Crystal; Symmetry; Method; Remark; Result
monoclinic PrB3O6; C2/c; DFT-r2SCAN; without LO-TO splitting; maximum zone-center phonon frequency (no LO-TO splitting) 1436 cm⁻¹
orthorhombic Cu3RhF8; C222; DFT-HSE06; -; theoretical band gap E_g 0.00 eV
monoclinic La2ThScNi4; Pm; DFT-r2SCAN; -; "G-modulus 22 GPa; Young's modulus (Y) 61 GPa"
trigonal Mg5GeS6; P-3m1; HSE06+D3; -; theoretical band gap E_g 2.09 eV